Simulation summary

DFT-PBEsol run on tetragonal Nd1 Os3 Si3 Th1 in P4/nmm, along: 0 0 1 finished: ideal strength in tension = 4.9 GPa, tensile strain at maximum stress = 10 %